[r2SCAN] molybdenum hemicarbide (space group Pnnm, orthorhombic): magnetic moment = 0.00 μB/formula unit
[r2SCAN] ScMn6Ge6 (space group P6/mmm, hexagonal) (remark: other calculations of this phase find no net moment): magnetic moment = 12.66 μB/formula unit
[PBE] cryolite-type Na3ScCl6: magnetic moment = 0.00 μB/formula unit
[r2SCAN+rVV10] LiFeS2 (space group I-42d, tetragonal): magnetic moment = 0.00 μB/formula unit
[r2SCAN+rVV10] SnGe9 (space group I-4m2, tetragonal): magnetic moment = 0.00 μB/formula unit
[r2SCAN] Li8Ti12B32F (space group R-3m, rhombohedral): magnetic moment = 0.00 μB/formula unit
[PBEsol] VPtSi (space group F-43m, cubic) (remark: another spin order may be lower): magnetic moment = 1.00 μB/formula unit
[r2SCAN] CaMgCoSnS4 (space group P3m1): magnetic moment = 0.03 μB/formula unit
[r2SCAN] monoclinic Nb6C5 (space group C2/m, monoclinic): magnetic moment = 0.00 μB/formula unit
[PBE] LuBiO4 (space group R-3m, rhombohedral): magnetic moment = 0.00 μB/formula unit
[LDA] NaCrSe2 (space group R-3m, rhombohedral): magnetic moment = 3.0 μB/formula unit
[PBE] Zr2Cr2Ni2Si5 (space group Ibam): magnetic moment = 0.00 μB/formula unit